{"compound": "Al2 Au1 Mg8", "space_group": "Immm", "method": "DFT-r2SCAN", "elastic constant (C44) [GPa]": 25.1, "elastic constant (C55) [GPa]": 13.5, "elastic constant (C66) [GPa]": 40.5}